1. barium strontium bismuth oxide Ba2Sr2Bi2O (I4/mmm), (001)-oriented surface, top layer Ba, then Bi: r²SCAN+rVV10 Ba surface-atom displacement along the outward normal, referenced to the slab center -0.07 angstrom
2. (100)-oriented GeSiS3 surface (P21/c), top layer S, then Si: r²SCAN+rVV10 S surface-atom displacement along the outward normal, referenced to the slab center 0.02 angstrom
3. (01-1)-oriented C18H10CuN4O4 surface (P-1), top layer H (out of CuCONH), then CH, CH (out of C2H), C (out of C2H), N, C, CuCON (out of CuCONH) and C: r²SCAN+rVV10 H surface-atom displacement along the outward normal, referenced to the slab center -0.04 angstrom
4. Na2Ti2Sb2O (I4/mmm), (001) surface, ending in Na over Sb: DFT (r2SCAN) Na surface-atom displacement along the outward normal, referenced to the slab center -0.09 angstrom
5. (111)-oriented full-Heusler LuNi2Sn surface, top layer half a plane of Lu, then Ni: DFT (r2SCAN) Lu surface-atom displacement along the outward normal, referenced to the slab center 0.03 angstrom
6. Ba8CuIn2 intermetallic (C2/m), (201)-oriented surface, top layer Ba, then Ba and Ba: DFT (r2SCAN) Ba surface-atom displacement along the outward normal, referenced to the slab center -0.07 angstrom
7. (211)-oriented cubic BTO surface, top layer half a plane of O, then BaTiO: DFT (r2SCAN) O surface-atom displacement along the outward normal, referenced to the slab center 0.35 angstrom
8. (110)-oriented beta-magnesium molybdate surface, top layer O, then O and Mg: DFT (r2SCAN) O surface-atom displacement along the outward normal, referenced to the slab center -0.09 angstrom
9. barium palladium antimonide BaPdSb2 (Cmcm), (131)-oriented surface, top layer Pd, then Sb: r²SCAN+rVV10 Pd surface-atom displacement along the outward normal, referenced to the slab center -0.78 angstrom
10. cobalt aluminum silicide Co4Al3Si (P4/mmm), (110)-oriented surface, top layer Co4Al3Si, then Co4Al3Si: DFT (r2SCAN) Al surface-atom displacement along the outward normal, referenced to the slab center 0.08 angstrom, Si surface-atom displacement along the outward normal, referenced to the slab center 0.10 angstrom
11. KNa2FeO3 (Pnma), (110) surface, ending in KFeO over Na4O4: r²SCAN+U Fe surface-atom displacement along the outward normal, referenced to the slab center -0.23 angstrom, K surface-atom displacement along the outward normal, referenced to the slab center -0.04 angstrom, O surface-atom displacement along the outward normal, referenced to the slab center -0.32 angstrom
12. CoPt4 (I4/mmm), (105) surface, ending in CoPt4 over CoPt4: DFT (r2SCAN) Co surface-atom displacement along the outward normal, referenced to the slab center -0.12 angstrom
13. Ba5B4O10F2 (C2/c), (100) surface, ending in half a plane of Ba over O: DFT (r2SCAN) Ba surface-atom displacement along the outward normal, referenced to the slab center -0.19 angstrom
14. barium lanthanum zinc germanide BaLaZn2Ge2 (P-3m1), (10-10)-oriented surface, top layer ZnGe, then BaLa: DFT (r2SCAN) Zn surface-atom displacement along the outward normal, referenced to the slab center 0.22 angstrom, Ge surface-atom displacement along the outward normal, referenced to the slab center -0.15 angstrom
15. K2Na(CO3)(HCO3)·2H2O (Pnma), (011) surface, ending in OH over H: r²SCAN+rVV10 H surface-atom displacement along the outward normal, referenced to the slab center 0.10 angstrom, O surface-atom displacement along the outward normal, referenced to the slab center -0.29 angstrom
16. chromium tantalum selenide CrTa2Se6 (C2/m), (10-1)-oriented surface, top layer half a plane of Se, then Se, Ta, half a plane of Se and Cr: r²SCAN+rVV10 Se surface-atom displacement along the outward normal, referenced to the slab center -0.48 angstrom
17. Ag2GeSe2S (Cmc21), (110) surface, ending in SeS over Ge: r²SCAN+rVV10 Se surface-atom displacement along the outward normal, referenced to the slab center 0.11 angstrom, S surface-atom displacement along the outward normal, referenced to the slab center 0.10 angstrom
18. rubidium bismuth selenide Rb3BiSe3 (P213), (110)-oriented surface, top layer Se, then Rb: r²SCAN+rVV10 Se surface-atom displacement along the outward normal, referenced to the slab center -0.11 angstrom
19. (0001)-oriented AgScP2Se6 surface (P-31c), top layer 3 Se, then P: r²SCAN+rVV10 Se surface-atom displacement along the outward normal, referenced to the slab center 0.02 angstrom
20. potassium thallium bromide KTlBr4 (Pnna), (101)-oriented surface, top layer Br, then Tl, Br, Br, Br and K: r²SCAN+rVV10 Br surface-atom displacement along the outward normal, referenced to the slab center -0.16 angstrom
21. (101)-oriented bismuth(III) phosphate surface (P21/m), top layer O, then O and BiP: DFT (r2SCAN) O surface-atom displacement along the outward normal, referenced to the slab center -0.32 angstrom
22. (110)-oriented ordered Cs0.75Na0.25Pb surface (Cmcm), top layer 2 Cs, then Pb: DFT (r2SCAN) Cs surface-atom displacement along the outward normal, referenced to the slab center -0.07 angstrom
23. (102)-oriented lanthanum copper oxyselenide surface (P4/nmm), top layer CuO, then Se: DFT (r2SCAN) Cu surface-atom displacement along the outward normal, referenced to the slab center -0.62 angstrom, O surface-atom displacement along the outward normal, referenced to the slab center -0.04 angstrom
24. LaScNi2Ga2 intermetallic (P-3m1), (0001)-oriented surface, top layer half a plane of La, then NiGa: DFT (r2SCAN) La surface-atom displacement along the outward normal, referenced to the slab center -0.41 angstrom